First-principles data

* NH4Cl3 (space group No. 62): optB86b-vdW density 1.78 g/cm³, energy above competing phases 2 meV/atom